Simulation summary

Compound & Symmetry & System & Theory & V/N [Å³ per atom] \\
\hline
In2Al5As6Sb & No. 160 & uniaxial strain ∥ [1-100]: +1.5% & r²SCAN & 25.4 \\
Ag6SbPS6 & No. 146 & - & rSCAN & 22.0 \\
NiPd3Cu4 & P4/mmm & - & r²SCAN & 12.7 \\
magnesium orthostannate (Mg2SnO4) & No. 65 & - & r²SCAN & 11.6 \\